First-principles data

Ca$_2$Ir$_2$Mg$_3$ (C2/m, #12)
functional: r2SCAN
elastic constant (C46): 2.2 GPa

CaCl$_5$KMn (C2/c, #15)
functional: HSE06
calculated least direct gap: 5.68 eV

CsS$_4$SrV (P2$_1$/m, #11)
functional: r2SCAN+rVV10
energy above hull: 0.0 meV/atom
cohesive energy: 4.47 eV/atom
density: 3.34 g/cm³

scandium monosilicide (010) grown on orthorhombic barium titanate (010)
functional: r2SCAN+rVV10
shortest distance across: 1.96 Å
interface dipole: -0.910 eV

silicon with an a-Sc$_{0.6}$Zr$_{0.4}$O$_{1.7}$ overlayer
functional: r2SCAN
remark: a learned potential made the glass; this method failed its lab check
insulator density: 4.376 g/cm³
insulator's optical permittivity: 4.329

Al$_3$As$_3$GaSb (P3m1, #156), +1.2% biaxial strain in the (0001) plane
functional: PET-MAD-S 1.6 (machine-learned potential)
lowest optical phonon at the zone centre (negative if imaginary): 47.96 cm⁻¹

α-quartz silica, $\mathrm{N_{O}}$–$\mathrm{N_{O}}$
functional: HSE06
remark: shallow levels aren't counted
lowest stable charge: -2 e

RhSiV$_6$ (Pm$\bar{3}$, #200)
functional: r2SCAN
mean Bader basin volume (V): 11.1 Å³
mean Bader basin volume (Rh): 20.1 Å³
mean Bader basin volume (Si): 17.9 Å³